Simulation summary

According to HSE06+D3, monoclinic FeO<sub>4</sub> (C2/c) (at 1.5 gigapascals) has a median optical excitation energy of 4.452 eV. According to mBJ, zinc-blende MgSe (F-43m) (+3% biaxial strain in the (001) plane, other dimensions held) has a median optical excitation energy of 7.123 eV.